Calculated properties

| Formula | Symmetry | Theory | Remark | Result |
|---|---|---|---|---|
| MgBeS2 | Cm | r²SCAN | - | maximum phonon frequency 601 1/cm; highest LO phonon frequency at Γ 601 1/cm; average phonon frequency ⟨ω⟩ 313 1/cm; Θ$_{D}$ from the first moment of the phonon DOS 601 K; zero-point energy (ZPE) 58.2 meV per atom |
| LaScF6 | Fm-3m | r²SCAN | - | maximum phonon frequency 606 1/cm; highest LO phonon frequency at Γ 596 1/cm; average phonon frequency ⟨ω⟩ 230 1/cm; Θ$_{D}$ from the first moment of the phonon DOS 441 K; largest phonon band gap 89 1/cm; zero-point energy (ZPE) 42.7 meV per atom |
| Rb$_{2}$PbPuSe$_{4}$ | P2/m | r2SCAN+rVV10 | may be too low, without LO-TO splitting | maximum phonon frequency 174 1/cm |
| chromium antimonate | Cmmm | r2SCAN+U | - | maximum phonon frequency 807 1/cm; highest LO phonon frequency at Γ 788 1/cm; average phonon frequency ⟨ω⟩ 423 1/cm; Θ$_{D}$ from the first moment of the phonon DOS 811 K; largest phonon band gap 43 1/cm; zero-point energy (ZPE) 78.6 meV per atom |